DFT results

| Compound | Space group | System | Theory | Remark | Result |
|---|---|---|---|---|---|
| Zn5Se4S | R3m | S on Zn's site, site 3a at 0 0 0.6 | HSE06 | further charges may be stable | ε(0/1+) − E$_{v}$ 0.37 eV; E$_{c}$ − ε(0/1+) 2.09 eV; ε(2−/0) − E$_{v}$ 1.74 eV; E$_{c}$ − ε(2−/0) 0.71 eV |
| monoclinic GaAl$_{2}$As$_{3}$ | Cc | Mg-on-Ga substitution | HSE06 | - | ε(1−/0) − E$_{v}$ 0.05 eV; E$_{c}$ − ε(1−/0) 2.03 eV |
| orthorhombic BaGeOF$_{4}$ | Pbcm | vacancy on the O sublattice | HSE06 | further charges may be stable | ε(0/2+) − E$_{v}$ 2.85 eV; E$_{c}$ − ε(0/2+) 3.43 eV; ε(2−/0) − E$_{v}$ 4.67 eV; E$_{c}$ − ε(2−/0) 1.61 eV |
| cubic RhSbSe | P2$_{1}$3 | Br-on-Se substitution | r2SCAN with HSE06 band edges | further charges may be stable | ε(0/1+) − E$_{v}$ 1.14 eV; E$_{c}$ − ε(0/1+) 0.05 eV |
| monoclinic Sr$_{2}$DyNbO$_{6}$ | P2$_{1}$/c | Li-on-Sr substitution | HSE06 | 4f levels left out | ε(1−/1+) − E$_{v}$ 0.97 eV; E$_{c}$ − ε(1−/1+) 3.90 eV |
| tetragonal ZnGa$_{2}$GeN$_{4}$ | I$\bar{4}$2m | vacancy on the Ga sublattice | HSE06 | - | ε(2+/3+) − E$_{v}$ 0.47 eV; E$_{c}$ − ε(2+/3+) 2.52 eV; ε(1−/0) − E$_{v}$ 1.51 eV; E$_{c}$ − ε(1−/0) 1.48 eV; ε(2−/1−) − E$_{v}$ 1.71 eV; E$_{c}$ − ε(2−/1−) 1.28 eV |
| Mg6ZrO8 | Fm-3m | F on O's site, site 24e at 0.24 0 0 | r2SCAN with HSE06 band edges | further charges may be stable; The perfect crystal gains by a distortion that a defect or a carrier set off in another calculation, so it is probably unstable at 0 K, and these numbers are for the undistorted form | ε(0/1+) − E$_{v}$ 4.79 eV; E$_{c}$ − ε(0/1+) 1.42 eV |
| monoclinic AgPO$_{3}$ | P2$_{1}$/c | interstitial Li | r2SCAN with HSE06 band edges | further charges may be stable | ε(0/1+) − E$_{v}$ 3.14 eV; E$_{c}$ − ε(0/1+) 0.68 eV |